DFT results

the study of a defect (r²SCAN, against HSE06's band edges) predicts that P replacing S in defect chalcopyrite cadmium gallium sulfide [I-4] has a defect formation energy at mid-gap under the most favorable growth conditions of 1.41 eV. the study of a defect (r²SCAN, against HSE06's band edges, with one trapped carrier's self-interaction removed) predicts that Sb replacing Te in TeSO4 [Cc] has a defect formation energy at mid-gap under the most favorable growth conditions of 0.21 eV. the study of a defect (r²SCAN, against HSE06's band edges) predicts that an interstitial O atom in ZnHfN2 [P3m1] has a defect formation energy at mid-gap under the most favorable growth conditions of 3.59 eV and an energy to form the interstitial from its elemental reservoir at a mid-gap Fermi level of -0.35 eV. the study of a defect (r²SCAN, against HSE06's band edges) predicts that Be on Al's site in Al4SiCN4 [R3m] has a defect formation energy at mid-gap under the most favorable growth conditions of 1.16 eV. the study of a defect (r²SCAN, against HSE06's band edges, with one trapped carrier's self-interaction removed) predicts that an interstitial Na atom in β-beryllium monoxide has a defect formation energy at mid-gap under the most favorable growth conditions of 3.77 eV and a sodium interstitial defect formation energy relative to the pure element, with the Fermi level at midgap of 3.77 eV. the study of a defect (r²SCAN+rVV10, against HSE06's band edges) gives an interstitial H atom in Hg3ZnS4 [P-43m] a defect formation energy at mid-gap under the most favorable growth conditions of 0.64 eV. the study of a defect (r²SCAN, against HSE06's band edges, with one trapped carrier's self-interaction removed) gives N on O's site in Ag2Au3Sc5O10 [Cmcm] a defect formation energy at mid-gap under the most favorable growth conditions of 4.24 eV. the study of a defect (r²SCAN+rVV10, against HSE06's band edges) gives interstitial H in Cd3TeI4 [I-4m2] a defect formation energy at mid-gap under the most favorable growth conditions of 1.91 eV.